Calculations on Hf1 N4 Ta3 (space group Pm-3m, no. 221) with r2SCAN, for the best-conducting or the mean polarisation (remark: above a zero of ε1 at 4.27 eV that is too damped to count) yield a lowest plasmon resonance energy (max-conductivity or avg. polarization) of 19.65 eV.
With r2SCAN meta-GGA, we obtain for As1 In1 K1 (space group C2/m, no. 12) a hole conductivity effective mass (directional harmonic mean) of 0.732 m0.
With r2SCAN meta-GGA, we obtain for Sc1 Sn2 Y1 (space group Pmc21, no. 26) (remark: metallic, and in good metals electrons carry most of the heat) a B/G ratio of 1.79, a longitudinal wave speed cL of 4.58 km/s, a shear wave velocity of 2.59 km/s, an average sound velocity of 2.89 km/s, a Debye temperature θD of 291 K and a lower limit of lattice thermal conductivity of 0.62 W/m·K.
With r2SCAN+rVV10 with HSE06 band edges, we obtain for V_{Cl} in Cl8 Cs1 H2 Sb1 (space group P-1, no. 2) (2i position, fractional coordinates 0.45, 0.22, 0.11) an unpaired electron count at charge +1 of 0.00, an unpaired electron count at charge 0 of 1 and an unpaired electron count at charge -1 of 0.00.
With HSE06 hybrid DFT, we obtain for FePtNi10 (space group C2/m) (-0.8% uniaxial strain along [010]) a density of electronic states g(E) within roughly 0.4 eV on either side of the Fermi level of 0.213 states/eV per atom, a spin polarization near EF of -1.99 %, a largest atomic spin magnetic moment of 3.474 μB, an energy relative to the unstrained structure of 0.267 meV/atom and a tension-positive uniaxial stress of -1.015 GPa.
With r2SCAN+rVV10 with HSE06 band edges, we obtain for Cmc21 Cs2S3(010)/F-43m GaAs(100) a VBO (Cs2S3 − GaAs) of -0.908 eV and a CBO (Cs2S3 − GaAs) of 0.203 eV.
Calculations on I4/mmm MoSi2(110) deposited on P-1 Fe3Al2Si3(001) with r2SCAN+rVV10 yield a shortest interatomic distance across the interface of 2.24 angstrom and an interface dipole of -0.25 eV.
Calculations on As3 Ga5 Sb2 (space group Cm, no. 8) with r2SCAN meta-GGA yield a calculated max. energy gap near EF of 0.267 eV and a calculated E_LUMO − E_HOMO of 0.267 eV. As measured, GaAs0.6Sb0.4 (alloy, F-43m) has a band gap of 0.95 eV (298 K, E0 transition; flash-evaporated films and bulk samples, optical measurement).